According to PBEsol+DMFT, NiGe2 (nickel digermanide) in Pnnm, No. 58 has an electronic specific-heat coefficient γ of 2.847 mJ/(mol K²).

According to r2SCAN+rVV10, amorphous Si–B–O–N (30.8 at.% Si, 11.4 at.% B, 15.6 at.% O and 42.2 at.% N) (remark: a learned potential made the glass) has a vibrational entropy at 300 K of 1.198 k_B per atom and a zero-point energy (ZPE) of 118 meV/atom.

According to PBEsol+DMFT, V2NiAl2B2 in Cmmm, No. 65 (-3% biaxial strain in the (001) plane, other dimensions held) has an electronic specific-heat coefficient γ of 10.262 mJ/(mol K²).

According to r²SCAN, Sc3InC2 in P63/mmc has an E_above_hull of 80 meV/atom, an E_coh per atom of 5.55 eV atom⁻¹, a D(EF) of 0.27 per eV per atom, a bare Sommerfeld coefficient of 3.90 mJ/(mol K²) and a D_calc of 4.40 g cm⁻³.

At the r2SCAN+rVV10 level, K3NdAs2S8 in C2/c shows a 50 K vibrational entropy of 74 J/(mol K), a 100 K vibrational entropy of 186 J/(mol K), a 200 K vibrational entropy of 361 J/(mol K), a 298 K vibrational entropy of 484 J/(mol K), a 600 K vibrational entropy of 717 J/(mol K) and a 1000 K vibrational entropy of 892 J/(mol K).

At the r²SCAN level, Sr6Y2Al4O15 in C2, No. 5 shows a 50 K vibrational entropy of 54 J/(mol K), a 100 K vibrational entropy of 178 J/(mol K), a 200 K vibrational entropy of 418 J/(mol K), a 298 K vibrational entropy of 610 J/(mol K), a 600 K vibrational entropy of 1015 J/(mol K) and a 1000 K vibrational entropy of 1345 J/(mol K).

At the r2SCAN+rVV10 level, HgAlSe in P-6m2, No. 187 shows an E_above_hull of 96 meV/atom, an E_coh per atom of 2.85 eV atom⁻¹, a D(EF) of 0.05 per eV per atom, a bare Sommerfeld coefficient of 0.33 mJ/(mol K²), a D_calc of 6.30 g cm⁻³ and an E_form (SOC) of -0.457 eV atom⁻¹.

According to r²SCAN, NbVW4Mo2 in P-4m2, No. 115 has an E_above_hull of 19 meV/atom, an E_coh per atom of 6.86 eV atom⁻¹, a D(EF) of 0.42 per eV per atom, a bare Sommerfeld coefficient of 7.84 mJ/(mol K²), a D_calc of 14.14 g cm⁻³ and an E_form (SOC) of -0.070 eV atom⁻¹.

According to PBEsol+DMFT, TiCrP in P-62m, No. 189 (+2.4% biaxial strain in the (0001) plane) has an electronic specific-heat coefficient γ of 4.491 mJ/(mol K²).

At the r2SCAN+rVV10 level, Bi8Se9 in R-3m, No. 166 shows a molar heat capacity at constant volume at 50 K of 235 J/(mol K), a molar heat capacity at constant volume at 100 K of 355 J/(mol K), a molar heat capacity at constant volume at 200 K of 405 J/(mol K), a molar heat capacity at constant volume at 298 K of 415 J/(mol K), a molar heat capacity at constant volume at 600 K of 422 J/(mol K) and a molar heat capacity at constant volume at 1000 K of 423 J/(mol K).

At the PBEsol+DMFT level, IrCo2RuSi4 in Pmmm, No. 47 (at 15 GPa) shows an electronic specific-heat coefficient γ of 10.584 mJ/(mol K²).

According to r2SCAN+rVV10, Cs2PdBi2 in Cmcm, No. 63 has a 50 K vibrational entropy of 84.0 J/(mol K), a 100 K vibrational entropy of 155.0 J/(mol K), a 200 K vibrational entropy of 236.5 J/(mol K), a 298 K vibrational entropy of 285.0 J/(mol K), a 600 K vibrational entropy of 371.5 J/(mol K) and a 1000 K vibrational entropy of 435.5 J/(mol K).

At the r²SCAN level, trigonal barium disilicide (BaSi2) in P-3m1, No. 164 shows an E_above_hull of 31 meV/atom, an E_coh per atom of 4.22 eV atom⁻¹, a D(EF) of 0.28 per eV per atom, a bare Sommerfeld coefficient of 1.95 mJ/(mol K²) and a D_calc of 4.20 g cm⁻³. As measured, it has a density of 4.26 g/cm³ (high-pressure form, EuGe2 type).

At the r²SCAN level, MnPt3Ga2 in C2/m shows an E_above_hull of 81 meV/atom, an E_coh per atom of 4.97 eV atom⁻¹, a D(EF) of 0.21 per eV per atom, a bare Sommerfeld coefficient of 3.00 mJ/(mol K²), a D_calc of 14.63 g cm⁻³ and an E_form (SOC) of -0.615 eV atom⁻¹.

According to r²SCAN, MnPd6Ag5 in Cmmm, No. 65 has an E_above_hull of 25 meV/atom, an E_coh per atom of 3.66 eV atom⁻¹, a D(EF) of 0.34 per eV per atom, a bare Sommerfeld coefficient of 9.7 mJ/(mol K²) and a D_calc of 10.78 g cm⁻³.

At the r2SCAN+rVV10 level, KAg2Sb2 in C2/m, No. 12 shows an E_above_hull of 0.0 meV/atom, an E_coh per atom of 2.81 eV atom⁻¹, a D(EF) of 0.29 per eV per atom, a bare Sommerfeld coefficient of 3.40 mJ/(mol K²), a D_calc of 6.29 g cm⁻³ and an E_form (SOC) of -0.239 eV atom⁻¹.

According to PBEsol+DMFT, VMoSSe3 in P3m1, No. 156 has an electronic specific-heat coefficient γ of 14.238 mJ/(mol K²).

At the PBEsol+DMFT level, Y2Mo2O7 in Fd-3m shows an electronic specific-heat coefficient γ of 137.9 mJ/(mol K²).

According to r²SCAN, ScTiNb in P4/nmm has an E_above_hull of 62 meV/atom, an E_coh per atom of 4.99 eV atom⁻¹, a D(EF) of 0.87 per eV per atom, a bare Sommerfeld coefficient of 6.18 mJ/(mol K²) and a D_calc of 5.06 g cm⁻³.

At the r²SCAN level, NiPt2Si4 in R-3m, No. 166 shows an E_above_hull of 74 meV/atom, an E_coh per atom of 5.43 eV atom⁻¹, a D(EF) of 0.31 per eV per atom, a bare Sommerfeld coefficient of 5.18 mJ/(mol K²), a D_calc of 8.93 g cm⁻³ and an E_form (SOC) of -0.465 eV atom⁻¹.

At the r²SCAN level, NbCuGeSi in P4/nmm, No. 129 shows an E_above_hull of 42 meV/atom, an E_coh per atom of 5.07 eV atom⁻¹, a D(EF) of 0.22 per eV per atom, a bare Sommerfeld coefficient of 2.12 mJ/(mol K²) and a D_calc of 7.33 g cm⁻³.

At the PET-OMAD-S (machine-learned potential) level, A15 Nb3Bi shows a mean coefficient of linear thermal expansion at room temperature of 8.873 ×10⁻⁶ K⁻¹, a mean Gruneisen parameter ⟨γ⟩ (300 K) of 2.008, an isobaric heat capacity at room temperature of 97.00 J/(mol K) and a S(298.15 K) of 142.36 J/(mol K).

At the r²SCAN level, TaIr3Ga2 in P4/mmm shows an E_above_hull of 50 meV/atom, an E_coh per atom of 6.41 eV atom⁻¹, a D(EF) of 0.27 per eV per atom, a bare Sommerfeld coefficient of 3.78 mJ/(mol K²), a D_calc of 17.2 g cm⁻³ and an E_form (SOC) of -0.556 eV atom⁻¹.

According to r²SCAN, Li2Sr3Tl in P-3m1, No. 164 has an E_above_hull of 21 meV/atom, an E_coh per atom of 1.97 eV atom⁻¹, a D(EF) of 0.72 per eV per atom, a bare Sommerfeld coefficient of 10.14 mJ/(mol K²), a D_calc of 3.75 g cm⁻³ and an E_form (SOC) of -0.219 eV atom⁻¹.